Rb4K2BiSb (P-6m2) by r²SCAN+rVV10 → cell volume 373.5 Å³, number of formula units Z 1
triclinic BaPd(IO₃)₄ (P1) by rVV10 → cell volume (18 atoms) 299.9 Å³, volume per atom 16.66 Å³
YMgSi3 (Cmcm) by r2SCAN meta-GGA → cell volume 381.0 Å³, number of formula units Z 4, volume per atom 19.05 Å³
tetragonal Cs₂AgInBr₅Cl (I4mm) by MACE-MPA-0 (machine-learned potential) → cell volume (Z = 2) 694.7 Å³, volume per atom 34.74 Å³
monoclinic Nb₄Pt (C2/m) by r2SCAN meta-GGA → cell volume 172.4 Å³, number of atoms in the cell 10, volume per atom 17.24 Å³
trigonal Ba₃ZnNb₂O₉ (P-3m1) by r²SCANh → cell volume (Z = 1) 204.9 Å³
tetragonal Pb₆SnSe₇ (I4/mmm) by SevenNet-0 (machine-learned potential) → cell volume (28 atoms) 834.0 Å³
monoclinic MnFe₂Co₂ (C2/m) by DFT (PBEsol) → cell volume (10 atoms) 110.0 Å³
tetragonal YTi₂Ge₂ (I4/mmm) by PET-OMat-S (machine-learned potential) → cell volume 193.3 Å³, number of formula units Z 2
orthorhombic Zr₂HfRh₃ (Immm) by PET-OMat-S (machine-learned potential) → cell volume (12 atoms) 218.2 Å³, volume per atom 18.18 Å³
tetragonal MnV₂O₄ (I4₁/amd) by r2SCAN meta-GGA → cell volume (28 atoms) 302.1 Å³, volume per atom 10.79 Å³
D03 TaW₃ by DFT (PBEsol) → cell volume (16 atoms) 257.3 Å³, volume per atom 16.08 Å³
ZrCuGa (F-43m) by rMS-RPBEl → cell volume (12 atoms) 211.9 Å³
orthorhombic TiPt₅ (Cmmm) by DFT (PBEsol) → cell volume 178.6 Å³, number of atoms in the cell 12
InRhF6 (C2/m) by r²SCAN+rVV10 → cell volume (Z = 2) 206.4 Å³
La4Sc2O9 (Cm) by HSE06 hybrid DFT → cell volume 481.3 Å³, number of formula units Z 2, volume per atom 16.04 Å³
triclinic MnCr₂Se₄ (P-1) by HSEsol (remark: doubtful) → cell volume (7 atoms) 139.1 Å³, volume per atom 19.88 Å³
diamond cubic Si by DFT (PBE) → cell volume 164.1 Å³, number of atoms in the cell 8
Si3Ge (P-4m2) by GFN1-xTB (tight binding) → cell volume 90.24 Å³, number of formula units Z 1
orthorhombic Sr₂SnO₄ (Cmce) by r2SCAN meta-GGA → cell volume 416.1 Å³, number of formula units Z 4
tetragonal Sc₃ZrAg₂ (P4/mmm) by r2SCAN meta-GGA → cell volume (Z = 1) 127.1 Å³
orthorhombic YIrGe₂ (Cmcm) by r2SCAN meta-GGA → cell volume (16 atoms) 309.6 Å³, volume per atom 19.35 Å³
orthorhombic DyCl₃ (Cmcm) by r²SCAN+rVV10 → cell volume (16 atoms) 375.2 Å³
Y2ScAl6 (P6/mmm) by HSE06 hybrid DFT → cell volume (9 atoms) 180.2 Å³